First-principles data

compound & symmetry & method & result \\
\hline
CaRu2Al2B & P4/mmm & DFT (r2SCAN) & shortest Ru–B distance 2.10 Å; shortest Ru–Al distance 2.52 Å; shortest Ca–B distance 2.76 Å \\
LiPbPuBr6 & P-31c & r2SCAN+U & shortest Li–Br distance 2.77 Å; shortest Pu–Br distance 2.89 Å; shortest Pb–Br distance 3.05 Å \\
Mg2Al3 & R-3m & DFT (r2SCAN) & NN Al–Al separation 2.82 Å; NN Mg–Mg separation 2.97 Å \\
Ru$_4$La$_7$C$_9$ & #12 & DFT (r2SCAN) & NN C–C separation 1.32 Å; shortest Ru–C distance 1.91 Å; shortest La–C distance 2.64 Å \\
C$_{24}$H$_{24}$F$_6$PS$_{16}$ & #2 & r2SCAN+rVV10 & shortest C–H distance 1.09 Å; NN C–C separation 1.36 Å; shortest P–F distance 1.62 Å; shortest C–S distance 1.74 Å \\
Rh$_4$MgLa$_2$Si$_3$ & #115 & DFT (r2SCAN) & shortest Rh–Si distance 2.43 Å; shortest Mg–Rh distance 2.56 Å; shortest La–Rh distance 3.16 Å \\
Ni$_6$GeAs & #123 & DFT (r2SCAN) & shortest Ni–As distance 2.50 Å; shortest Ni–Ge distance 2.50 Å; NN Ni–Ni separation 2.50 Å \\
Y3CrB7 & Cmcm & DFT (r2SCAN) & NN B–B separation 1.74 Å; shortest Cr–B distance 2.28 Å; shortest Y–B distance 2.63 Å \\